r2SCAN gives LaNiSb (P63/mmc) a unit cell volume of 143.0 Å³ and a number of atoms in the cell of 6. r2SCAN gives Sr3Pd7Ag2 (R-3m) a unit cell volume (hexagonal axes) of 716.0 Å³ and a number of formula units Z of 3. HSE06 gives spinel Mn ferrite a cell volume (Z = 8) of 616.0 Å³ and a volume per atom of 11.00 Å³. r2SCAN gives AuZn (Pmma) (remark: doubtful) a unit-cell volume (4 atoms) of 62.45 Å³. r2SCAN-L gives ScRhAg2 (I4/mmm) a unit cell volume of 135.9 Å³ and a number of atoms in the cell of 8. PBE gives Co3Tc (Pm-3m) a volume of the conventional unit cell (4 atoms) of 45.38 Å³. r2SCAN+rVV10 predicts that KBaAlTe3 (Pnma) has a unit cell volume (Z = 4) of 872.4 Å³ and a volume per atom of 36.35 Å³. optB88-vdW gives rock-salt ZrN (Fm-3m) a unit cell volume of 98.17 Å³ and a number of formula units Z of 4. r2SCAN+U gives SrEuVO2Br2 (I4mm) a volume of the conventional unit cell of 278.5 Å³, a number of formula units Z of 2 and a volume per atom of 19.89 Å³. r2SCAN gives CdInGaGeN4 (I-4) a cell volume V of 212.0 Å³ and a number of atoms in the cell of 16. HSE06 gives ZnGaAsS (R3m) a volume of the conventional unit cell (hexagonal axes, 12 atoms) of 258.8 Å³. PBEsol gives TaHf2NbSi4 (Pmmm) a cell volume V of 129.3 Å³, a number of formula units Z of 1 and a volume per atom of 16.16 Å³. PBEsol predicts that Ac2Lu2Te5S (Cm) has a volume of the unit cell of 628.4 Å³ and a number of formula units Z of 2. LDA predicts that Na2ScGaS4 (I-4) has a unit-cell volume of 371.7 Å³ and a number of formula units Z of 2. r2SCAN predicts that Ra2H3Cl (P-3m1) has a volume of the unit cell of 136.8 Å³ and a number of atoms in the cell of 6. r2SCAN gives Na2In2Bi2Sb5As (Pm) a unit cell volume (12 atoms) of 403.1 Å³. PBEsol predicts that TaRh3B (Pm-3m) has a volume of the unit cell of 66.44 Å³ and a number of formula units Z of 1. r2SCAN predicts that SnP4F2 (Pm) has a unit-cell volume of 139.1 Å³ and a number of formula units Z of 1. r2SCAN predicts that Cd2AsI (I-42d) has a unit-cell volume of 544.6 Å³, a number of formula units Z of 4 and a volume per atom of 34.04 Å³. PBEsol gives Na2LuScTe4 (P2/m) a volume of the unit cell (Z = 1) of 231.5 Å³. PBEsol predicts that Cd4SSe2Te (R3m) has a unit cell volume (hexagonal axes, 24 atoms) of 545.8 Å³. r2SCAN+rVV10 gives K2IrTlH6 (Fm-3m) a cell volume of 549.2 Å³ and a number of formula units Z of 4. PBEsol gives SnGe (R3m) a volume of the unit cell (hexagonal axes) of 864.3 Å³, a number of atoms in the cell of 30 and a volume per atom of 28.81 Å³. PBEsol gives Fe4Ni5 (I4/mmm) a unit cell volume of 194.2 Å³ and a number of formula units Z of 2.